Al₃InGa₂N₆ (P1) by LDA → cell volume V 135.1 Å³, number of atoms in the cell 12
Mn2IrAl (Pmmn) by r²SCAN → cell volume (Z = 2) 111.6 Å³
BaAgTeF (P4/mmm) by r2SCAN+rVV10 → volume of the unit cell (Z = 4) 399.8 Å³
AuPo (C2/m) by r2SCAN+rVV10 → unit cell volume 218.7 Å³, number of atoms in the cell 8
tetragonal CsAuCl3 perovskite (I4/mmm) by r2SCAN+rVV10 → unit cell volume 582.0 Å³, number of atoms in the cell 20
Sc₄Mg₂₃ (F-43m) by r²SCAN → volume of the conventional unit cell (Z = 4) 2484 Å³
CuHfF2 (P2/c) by r²SCAN → unit cell volume 923.8 Å³, number of atoms in the cell 72
ordered Sn₀.₅Ge₀.₅ (P6₃mc) by GFN1-xTB (tight binding) → volume of the conventional unit cell 113.1 Å³, number of atoms in the cell 4, volume per atom 28.27 Å³
1T-NbTe₂ (P-3m1) by rev-vdW-DF2 → volume of the unit cell (3 atoms) 82.16 Å³
Ti₃FeAl₂B (Fd-3m) by GGA-PBE → unit cell volume 1566 Å³, number of atoms in the cell 112
Cd₃MnI₈ (R-3m) by r2SCAN+U+rVV10 → unit cell volume (hexagonal axes, Z = 3) 1279 Å³, volume per atom 35.53 Å³
InGa₂Si (Pmmm) by GGA-PBEsol → unit cell volume (Z = 1) 77.15 Å³
Mn₃Ag₃O₄ (R-3m) by HSE (remark: not the ground state) → unit cell volume (hexagonal axes) 538.8 Å³, number of formula units Z 3
SnSi3 (P21/m) by GFN1-xTB (tight binding) → cell volume V 190.1 Å³, number of formula units Z 2
CoNi₂Si₆ (Cmcm) by GGA-PBEsol → cell volume (36 atoms) 457.6 Å³, volume per atom 12.71 Å³
villiaumite (NaF) by SCAN → conventional cell volume (Z = 4) 96.42 Å³
Fe₃PdB₂ (Fmm2) by r²SCAN → unit-cell volume 237.8 Å³, number of atoms in the cell 24
rock-salt AgBr (Fm-3m) by vdW-DF2 → cell volume V 223.4 Å³, number of atoms in the cell 8
MoMnGaC (P6₃mc) by r²SCAN → unit cell volume 98.32 Å³, number of atoms in the cell 8
SrPt₄Sb₆ (C2/c) by MACE-MPA-0 (machine-learned potential) → unit cell volume 1102 Å³, number of formula units Z 4, volume per atom 25.05 Å³
CsAgSe (Cmcm) by GGA-PBEsol → cell volume (Z = 4) 465.5 Å³
Y₂CuAuAl₆ (P4mm) by r²SCAN → unit cell volume (10 atoms) 187.6 Å³, volume per atom 18.76 Å³
Cs₂SiCl₅Br (I4mm) by r²SCAN → cell volume V (Z = 2) 556.5 Å³, volume per atom 30.92 Å³
Au3InBi2 (P3m1) by GGA-PBE → volume of the unit cell (Z = 1) 156.0 Å³